r2SCAN+SOC predicts that Sr6Te3SeS2 (space group C2/m) has a r2SCAN gap with the coupling of 1.84 eV.